DFT (r2SCAN) run on intermetallic Ba2InAl (Imm2) finished: worst-axis resistivity scaling figure of merit ρ0 × λ = 44.7 ×10⁻¹⁶ Ω m²
DFT (r2SCAN) run on intermetallic Y3Pd2Au (P4/mmm) finished: worst-axis resistivity scaling figure of merit ρ0 × λ = 13.3 ×10⁻¹⁶ Ω m²
r2SCAN+rVV10 run on indium aluminum selenide In2AlSe4 (I-42m) finished: worst-axis resistivity scaling figure of merit ρ0 × λ = 52.2 ×10⁻¹⁶ Ω m²
DFT (r2SCAN) run on CuAs (P63/mmc) finished: worst-axis resistivity scaling figure of merit ρ0 × λ = 8.49 ×10⁻¹⁶ Ω m²